SevenNet-l3i5 (machine-learned potential) run on Ga3Al2N2P3 in R3m, No. 160 finished: cell volume (hexagonal axes, 30 atoms) = 508.9 Å³, volume per atom = 16.96 Å³
r²SCAN run on Co3Pt in I4/mmm, No. 139 finished: conventional cell volume (Z = 2) = 97.10 Å³, volume per atom = 12.14 Å³
rigid-ion Morse (force field) run on Ba2TiSnO6 in Amm2, No. 38 (remark: doubtful) finished: unit-cell volume (20 atoms) = 268.8 Å³
r²SCAN run on CrMoN2 in P-3m1 finished: cell volume V (4 atoms) = 36.31 Å³
GFN1-xTB (tight binding) run on Ti4WV3C4 in R3m, No. 160 finished: cell volume (hexagonal axes) = 404.0 Å³, number of formula units Z = 3
GGA-PBEsol run on KHg2-type SrAl2 finished: unit cell volume = 292.4 Å³, number of atoms in the cell = 12
PBE+D3(BJ) run on K2S in Fm-3m finished: unit cell volume (Z = 4) = 396.3 Å³
r²SCAN run on MgNi5AsP in C2/c, No. 15 finished: volume of the conventional unit cell (32 atoms) = 404.2 Å³
r2SCAN+rVV10 run on K2Co4As2Cl in Cmmm, No. 65 finished: unit cell volume = 338.9 Å³, number of formula units Z = 2, volume per atom = 18.83 Å³
CHGNet 0.3.0 (machine-learned potential) run on Ba3ScMn2O9 in P-3m1, No. 164 (remark: not the ground state) finished: unit-cell volume = 200.5 Å³, number of atoms in the cell = 15, volume per atom = 13.36 Å³
GGA-PBEsol run on alpha-HfSb2 finished: unit cell volume (24 atoms) = 564.5 Å³, volume per atom = 23.52 Å³
GGA-PBEsol run on B2 RuSi finished: conventional cell volume = 24.77 Å³, number of atoms in the cell = 2